Task: estimate the r2SCAN result for Ca3Hg2 (P4/mbm, No. 127).
Answer: bulk modulus K 34 GPa

Task: estimate the r2SCAN result for half-Heusler YPdBi (F-43m).
Answer: bulk modulus K 87 GPa